InPdRuSc (F-43m)
functional: r2SCAN
remark: metallic, and in good metals electrons carry most of the heat
bulk modulus divided by modulus of rigidity: 2.35
P-wave velocity VP: 5.13 km/s
shear sound velocity: 2.68 km/s
mean sound velocity vm: 2.99 km/s
Debye characteristic temperature: 349 K
minimum lattice thermal conductivity κ_min: 0.89 W/(m K)

Ba5Ta2O9Cl2 (P63/mmc)
functional: r2SCAN
remark: has imaginary modes; without LO-TO splitting
highest-frequency Γ mode without LO–TO splitting: 833 cm-1

Br6GeNp (C2/m)
functional: r2SCAN+rVV10
effective hole mass for density of states calculations: 1.8 m_e
effective density of states in the valence band at 300 K: 6.2e+19 per cm³
splitting between the top valence band and the next same-spin band: 0.35 eV

CaGeO7SiZr (P1), biaxial ε∥ = -0.8%, (001) plane
functional: HSE06
longest Ca–neighbour distance in the first coordination sphere: 2.669 angstrom
perpendicular strain ε⊥ along the (001) normal: 0.667 %

IrLa4Te3 (Cmmm)
functional: r2SCAN+rVV10
mass density: 7.23 g/cm³
bulk modulus: 59.4 GPa

Al3Au4 (I4/mmm)
functional: HISS
DOS near EF (about ±0.2 eV): 0.092 states/eV per atom

CaZnAs (C2/m), (010) surface, 6.3 Å film
functional: LDA
CBM depth below vacuum: 3.64 eV

1L-MoO3/1L-Bi2Te2Se
functional: r2SCAN+rVV10
remark: unreliable, as it has next to no gap
interfacial binding energy (Eb): 11.96 meV Å⁻²

Ti6N (P-31m), (2-1-11) surface
functional: r2SCAN
work function: 3.92 eV

Br6Mg (P-1)
functional: r2SCAN+rVV10
effective hole mass for density of states calculations: 6.2 m_e
effective density of states in the valence band at 300 K: 3.8e+20 per cm³
energy separation ΔE to the next valence band: 0.04 eV

Mg6AgZn2 (P-3m1)
functional: r2SCAN
mean Bader charge on magnesium atoms: 1.18 e
mean Bader charge on silver atoms: -1.95 e
mean Bader charge on zinc atoms: -2.57 e

LaYSe2 (R-3m)
functional: r2SCAN+rVV10
shortest Y–Se bond length: 2.87 angstrom
shortest La–Se bond length: 3.04 angstrom

Fe2MnNi2Pt (Pm), lithium at the nickel position (LiNi) (next to 6 Fe, 2 Mn, 3 Ni and 1 Pt), with 12.5% lithium
functional: HSE06
DOS near EF (about ±0.4 eV): 0.312 states/eV per atom
spin polarisation near the Fermi level: -35.12 %
total magnetization of the cell: 47.24 μ_B
maximum spin magnetic moment on a single atom: 3.996 μ_B

Ba4Nb2O12Tc (R3m)
functional: r2SCAN shifted to the HSE06 gap
calculated onset–gap separation (E_onset − E_gap): 0.07 eV
direct absorption onset at α = 10 μm⁻¹: 1.62 eV
optical absorption coefficient for vertical transitions at a wavelength of 589 nm: 0.00 per μm
ideal solar cell efficiency for a 0.5 μm thick absorber with direct absorption only: 12.6 %

BiGeLa4Te2 (P2/m)
functional: r2SCAN+rVV10
Fermi-level DOS including spin-orbit effects: 0.31 per eV per atom

At2GeY2 (R-3m)
functional: r2SCAN+rVV10
CBM effective mass: 0.40 m_e

ZrAgZn2 (Cmcm)
functional: r2SCAN
nearest-neighbour spacing d(Zn–Zn): 2.45 angstrom
shortest Ag–Zn bond length: 2.60 angstrom
shortest Zr–Ag bond length: 2.88 angstrom

stannite Cu2ZnSiTe4 (I-42m), F on Te's site
functional: HSE06
remark: further charges may be stable
(-/+) defect level above the top of the valence band: 1.06 eV
(-/+) defect level below the bottom of the conduction band: 0.08 eV

Cu3O19Ta7 (P63/m)
functional: r2SCAN
Cu 3d electron count per atom (filled states): 9.7
normalized first moment of the occupied Cu 3d projected density of states about the VBM: -1.10 eV
Ta 5d electron count per atom (filled states): 2.3
normalized first moment of the occupied Ta 5d projected density of states about the VBM: -5.80 eV
O 2p electron count per atom (filled states): 4.9
normalized first moment of the occupied O 2p projected density of states about the VBM: -4.55 eV

Na2SiO3 (Cmc21)
functional: SCAN
formation enthalpy: -2.58 eV/atom
measured: formation enthalpy = -1563.1 kJ/mol, or -2.7001 eV/atom (298 K)

LaO10Pd4Y3 (Pm)
functional: PBEsol
remark: doubtful
directional harmonic mean hole mass ⟨1/mh*⟩⁻¹: 3.359 m_e

AgAu3Ba3In2 (Cm)
functional: r2SCAN
volume per atom: 29.6 Å^3/atom

Mo2Ta5, film with its surfaces parallel to the (0001) planes, film thickness ~13 Å, {111}-oriented with respect to the parent cubic axes, V in place of the outermost Ta
functional: r2SCAN
remark: doubtful
work function: 3.72 eV

Co3Pd4Sc3Sn4Zr (R3m)
functional: r2SCAN
rigidity modulus: 52 GPa
elastic modulus (E): 136 GPa